Simulation summary

Within r2SCAN meta-GGA, Ce4PdTl12 [Im-3m] is found to have a volume of the unit cell of 922.4 Å³ and a number of formula units Z of 2.